| compound | space group | theory | remark | result |
|---|---|---|---|---|
| samarium cuprate | #64 | the RPA on the spins' coupling (on r²SCAN+U's orbitals) | - | lead of parallel spins by the RPA -215 meV per magnetic atom; coupling across one anion by the RPA -53.7 meV |
| AgSnF6 | P-1 | the RPA on the spins' coupling (on r²SCAN+U's orbitals) | too small to rank the orders | lead of parallel spins by the RPA 0.0 meV per magnetic atom |